r2SCAN predicts that YPtB (space group #61) has a total magnetic moment of 0.00 μB per formula unit.
r2SCAN gives Ra3GaO5 (space group #140) a magnetic moment of 1.00 μB/formula unit.
r2SCAN gives Ca4As2O9 (space group #165) a magnetic moment of 0.00 μB/formula unit.
r2SCAN predicts that SrCrTeO6 (space group #149) (remark: the magnetic order is undecided) has a total magnetic moment per formula unit of 2.00 μB.
HSE06+D3 predicts that K4BeP2 (space group #166) has a total magnetization per formula unit of 0.00 μB.
r2SCAN predicts that GdAuAl4Ge2 (space group #166) has a total magnetic moment per formula unit of 7.22 μB.
PBEsol gives Ni2CoGa (space group F-43m) (remark: another spin order may be lower) a magnetic moment per formula unit of 1.67 μB.
r2SCAN predicts that Fe4Al2GeSi (space group #123) (remark: the magnetic order is undecided) has a magnetic moment of 0.69 μB/formula unit.
r2SCAN gives FeB-type manganese monoboride (space group #62) a magnetic moment of 2.04 μB/formula unit.
PBE gives MnIrNiSn7 (space group #42) a total magnetization per formula unit of 0.00 μB.
PBEsol gives LaCo2As2 (space group I4/mmm) a net magnetic moment of 1.63 μB/formula unit.
HSE06 predicts that Ba2La2O5 (space group Pnma) has a total magnetization per formula unit of 0.00 μB.
r2SCAN gives Mg2Ta2O5 (space group #2) a magnetic moment per formula unit of 0.00 μB.
r²SCAN+U predicts that NaLaCoO3 (space group P4/mmm) has a total spin moment per formula unit of 1.07 μB.
r2SCAN gives Sr2Au3As (space group Fmmm) a net magnetic moment of 0.00 μB/formula unit.
PBEsol gives MnPd4Cu2Ni2 (space group Imm2) (remark: another spin order may be lower) a total spin moment of 5.22 μB per formula unit.